Calculated properties

At the MS0 level, Mg<sub>3</sub>La<sub>3</sub>Zn<sub>2</sub>Al [P-62m, no. 189] shows a cell volume V of 226.5 Å³ and a number of atoms in the cell of 9.